Computed values

GGA-PBEsol predicts that M'-TaLuO4 in P2/c (+1% biaxial strain in the (100) plane) has a hole effective mass mh* harmonically averaged over directions of 1.691 m_0, an energy relative to the unstrained structure of 1.613 meV/atom and a mean in-plane stress (negative in compression) of 2.476 GPa.
r²SCAN gives Si on In's site next to interstitial F in bixbyite In2O3 in Ia-3 (remark: Si_In–F_i(0) is lower with its parts further apart; Si_In–F_i can rearrange into a lower defect; F_i can rearrange into a lower defect) an Eb (positive means attraction) for (Si_In–F_i)^0 formed from Si_In^1+ + F_i^1- of 0.28 eV.
HSE06+SOC gives holes in tetragonal Ba9Ge4O in I4/m a peak thermoelectric power factor per relaxation time at 300 K of 14 ×10¹⁰ W/(m K² s).
r2SCAN-L predicts that tetragonal ZnCoRhTa in I-4m2 (at 10 GPa) has an atomic volume of 13 Å3/atom.
r²SCAN predicts that a neutral O-site vacancy in triclinic SnTi4O10 in P-1 (O-rich) has a defect formation enthalpy ΔHf of 4.1 eV.
r2SCAN+rVV10 gives a bcc Na(110)/tetragonal AlGaAs2(100) [zincblende (110)] stack (remark: this method failed a lab check: work of separation) an ideal work of separation of 0.880 J/m^2.
r2SCAN+SOC gives electrons in Ca2BN2H in Pnma a Seebeck coefficient at 300 K and a carrier concentration of 1e+18 cm⁻³ of -597 μV K⁻¹, a Seebeck coefficient at 300 K and a carrier concentration of 1e+19 cm⁻³ of -399 μV K⁻¹, a Seebeck coefficient at 300 K and a carrier concentration of 1e+20 cm⁻³ of -208 μV K⁻¹ and a Seebeck coefficient at 300 K and a carrier concentration of 1e+21 cm⁻³ of -63 μV K⁻¹.
HSE06+BSE predicts that BaPbW2O8 in I-4m2 has an Eb^exc of the direct-exciton ground state of 1.660 eV, an excitation energy of the lowest-lying bright excitonic state of 4.629 eV and a RI at 589 nm (incl. excitons) of 2.015.
r2SCAN+SOC gives holes in GaH2(BH4) in C2/c a Seebeck coefficient at 600 K and a carrier concentration of 1e+18 cm⁻³ of 700 μV K⁻¹, a Seebeck coefficient at 600 K and a carrier concentration of 1e+19 cm⁻³ of 502 μV K⁻¹, a Seebeck coefficient at 600 K and a carrier concentration of 1e+20 cm⁻³ of 306 μV K⁻¹ and a Seebeck coefficient at 600 K and a carrier concentration of 1e+21 cm⁻³ of 127 μV K⁻¹.
r2SCAN+U gives triclinic V4FeCoO12 in P1 an effective hole mass along a direction 4 degrees from the crystallographic b axis of 14 m_0 and a m* of holes at 10° from the c-axis of 18 m_0.
r²SCAN predicts that hexagonal In3Au2CuLa3 in P-62m has a real part of the dielectric constant at a wavelength of 633 nm of -4.8 and an Im(ε) at 633 nm of 21.
r²SCAN predicts that the V5Si3/Si(110) metal-semiconductor junction, with H segregation has an interfacial energy of 1.58 J/m^2.